NiAl(111) [Pm-3m] grown on SrGa2Te4(010) [Cccm] | r²SCAN+rVV10 | shortest film–substrate distance: 2.56 Å | potential step due to the interface dipole: 1.17 eV
AgAuCuVTe4 (P222) | hybrid DFT (HSE06) | maximum phonon frequency at Γ (simulation cell): 280.6 cm^-1 | energy of mixing ΔE_mix (reference states: Ag2CuVTe4 and Au2CuVTe4, both in space group P-42m): -0.216 meV/atom
VMnB3 (Cmcm) | DFT (r2SCAN) | shear modulus: 232 GPa | Young's modulus: 538 GPa | Poisson ratio (ν): 0.16 | mass per unit volume: 5.73 g/cm^3 | bulk modulus: 262 GPa | universal anisotropy: 0.08
Er2Al3N5 (Pmn21) | DFT (r2SCAN) | E_form: -1.76 eV per atom
TiSe (P2_1/m) | hybrid DFT (HSE06) | theoretical energy gap: 0.00 eV
Cr2Pd9Ag (P4/mmm) | r²SCAN with spin–orbit coupling | magnetic anisotropy energy density: -0.31 MJ/m³ | magnetocrystalline anisotropy energy: -0.17 meV per magnetic atom
LaInSe2 (P2_1) | DFT-PBEsol (remark: doubtful: it relaxed to a cell whose proportions differ from the given one's by over 8%) | E_form: -1.35 eV per atom
YAuO2 (R-3m) | hybrid DFT (HSE06) | theoretical direct band gap: 3.61 eV
MgZr3Tc2 (Fd-3m) | DFT (r2SCAN) | bulk modulus K: 134 GPa
AgPt (P4/nmm), in the RuPt lattice | DFT (r2SCAN) | electronic density of states near the Fermi level (within about 0.2 eV): 0.687 states/eV per atom | mean magnitude of the group velocity on the Fermi surface: 5.051 10⁵ m/s | unscreened plasma energy averaged over polarisation directions: 6.758 eV | ωp (basal plane): 7.498 eV | mean ρ0 × λ over crystal directions: 8.075 10⁻¹⁶ Ω m² | in-plane ρλ product: 6.574 10⁻¹⁶ Ω m²
Co2PtTe4 (Fd-3m) | DFT (r2SCAN) | number of 5p electrons per tellurium atom in filled states: 4.1 | Te 5p-band center vs. EF (occupied states): -3.79 eV
PbPuF6 (R-3m) | DFT (r2SCAN) | effective density of states in the valence band at 300 K: 3.5e+19 cm^-3 | spacing between the uppermost valence band and the next one of like spin: 0.42 eV | absolute energy difference between the majority- and minority-spin VBMs: 1.24 eV
C14H8N2O2 (P2_1/c) | r²SCAN+rVV10 | elastic stiffness C44: 6.5 GPa | elastic stiffness C55: 4.3 GPa | elastic stiffness C66: 16.4 GPa | elastic stiffness C15: -0.7 GPa | elastic stiffness C25: 0.2 GPa | elastic stiffness C35: 0.9 GPa
TlIn2GaO4(OH)4 (P2_1), (001) surface plane | r²SCAN+rVV10 | surface ionisation energy I at the semilocal level: 7.30 eV | depth of the conduction band minimum below the vacuum level in semilocal DFT: 5.36 eV
NbV2Ir (P4_2/mmc) | DFT (r2SCAN) | spectral reflectance R(λ) at 450 nm: 63 % | spectral reflectance R(λ) at 550 nm: 67 % | spectral reflectance R(λ) at 633 nm: 66 % | spectral reflectance R(λ) at 650 nm: 66 %
WHf3Se8 (P-6m2) | r²SCAN+rVV10 | mass per unit volume: 7.787 g/cm^3 | average nearest-neighbor distance: 2.645 Å | lattice parameter along the a axis: 3.567 Å | lattice parameter c: 26.15 Å | ⟨dNN⟩ (Se site, 3-fold coordination): 2.645 Å
NbIr(100) [P4/mmm] grown on Ho2O2Se(01-11) [P-3m1] | r²SCAN+rVV10 | shortest film–substrate distance: 2.08 Å | potential step due to the interface dipole: 1.14 eV
PtPdNi4 (F-43m) | HISS | lowest zone-center optical phonon frequency (negative if imaginary): 43.42 cm^-1
BaSb2Te4 (Pnma), (111) surface plane | r²SCAN+rVV10 | surface formation energy: 0.41 J m⁻²
HfCu7Al5 (Imm2) | DFT (r2SCAN) | electric field gradient Vzz at Hf: 1.29 ×10²¹ V/m² | hafnium electric field gradient (EFG) asymmetry parameter: 0.78 | magnitude of CQ(Hf): 105 MHz | highest pure quadrupole resonance frequency of hafnium: 21.1 MHz
Cu3Te2 (P-42_1m) | DFT (r2SCAN) | Fermi-level density of states g(EF) in the presence of SOC: 0.72 per eV per atom
Ca on c-BN(001) | DFT (r2SCAN) | interfacial energy per unit area (γ_int): 1.31 J m⁻²
CaNbVO6 (P-31c), electron transport | HSE06 with spin–orbit coupling (remark: The electrons are so heavy that they may hop rather than move in bands, which the calculation assumes) | thermoelectric power (TEP) at 900 K with doping of 1e+18 per cubic centimetre: -867 μV K⁻¹ | thermoelectric power (TEP) at 900 K with doping of 1e+19 per cubic centimetre: -669 μV K⁻¹ | thermoelectric power (TEP) at 900 K with doping of 1e+20 per cubic centimetre: -470 μV K⁻¹ | thermoelectric power (TEP) at 900 K with doping of 1e+21 per cubic centimetre: -271 μV K⁻¹
MnIn2S2Se2 (Cm), Fe incorporated on the Mn sublattice, 1 out of 4 | DFT-PBEsol | ΔE_sub: 0.65 eV